* Mg2Cd2Se3Te grown cation layer first on In2PAs strained by −0.6%, with P–Zn pairs incorporated: VASP (LAK) (remark: positive if it keeps its carrier in the second material) VB offset 0.960 eV, ΔECB -0.0154 eV